Simulation summary

ZnRb2SiH6 (No. 166) / r²SCAN / volume: 19.5 Å^3/atom
Ga3AuPt4Ca2 (No. 115) / r²SCAN / colour parameter L*: 81 / a*: -1 / yellowness (b*): 6 / C*: 7
TiNpBa2S6 (No. 225) / r2SCAN+rVV10 / n-type DOS effective mass: 1.5 m_e / effective density of states for electrons at room temperature: 4.7e+19 cm⁻³ / ΔE to next CB (same spin): 0.00 eV / exchange splitting between the conduction band minima of the two spin channels: 0.20 eV / hole effective mass m_h*: 0.91 m_e / m_h* (DOS): 0.52 m_e
BiRbF6 (No. 148) / r²SCAN / bandgap pressure coefficient α_P: -16.6 meV/GPa / calculated volume deformation potential of the band gap a_V: 0.28 eV / calculated dE_g^dir/d ln V: -0.88 eV / incompressibility K: 17.1 GPa
Zn2Pt3Sc (No. 164) / r²SCAN / ρλ figure of merit along the worst transport axis: 13.9 ×10⁻¹⁶ Ω m²
(110)-oriented CrPdO4 surface (No. 109), 4.5 Å thick layer / HSE06 / calculated energy band gap: 2.15 eV
Dy3Rh3Ga8 (Immm) / r²SCAN / real dielectric function ε_1(633 nm): 2.4 / imaginary part of the dielectric function at 633 nm: 22
ScIrF6 (R-3), 193Ir Mössbauer spectrum / r²SCAN / iridium isomer shift referenced to metallic iridium: -3.26 mm/s
Fm-3m LaMg3(100) on P21/c La2Si2O7(011) / r2SCAN+rVV10 (remark: this method failed a lab check: work of separation) / interface separation energy: 1.10 J m⁻²
SbAsP2 (No. 8), absolute temperature 300 K / r2SCAN+rVV10 / intragranular κ_lat along the a axis (grain size 100 nm): 1.4 W/m·K / κ_L along b in a single 100 nm grain: 14 W/m·K / c-axis lattice thermal conductivity of a single 100 nm grain: 3.1 W/m·K
HgZn4Te5 (No. 160) / r²SCAN / electron effective mass m*: 0.08 m_e
Zn2SeS (No. 115), Se_i defect, in the growth limit that most favours this defect / r2SCAN with HSE06 band edges / defect formation energy of the +2 charge state for E_F at the valence band edge: 1.75 eV / defect formation energy of the -1 charge state for E_F at the valence band edge: 5.72 eV
NpLa2Rb3Te6 (No. 12) / r2SCAN+rVV10 shifted to the HSE06 gap / refractive index n for 589 nm light polarised normal to (001): 2.42 / index of refraction along b at a wavelength of 589 nm: 2.66 / n_a(589 nm): 2.78
OsO2/AlGaN2(0001) contact / r2SCAN with HSE06 band edges (remark: this method failed its lab check) / electron injection barrier: 1.73 eV / hole injection barrier: 2.45 eV
In5ZnCa2 (No. 139) / r²SCAN / ρλ figure of merit along the worst transport axis: 13.1 ×10⁻¹⁶ Ω m²
Ga4P3As (No. 156), +1% (11-20) biaxial strain, out-of-plane dimension fixed / r²SCAN / static ε_r: 11.8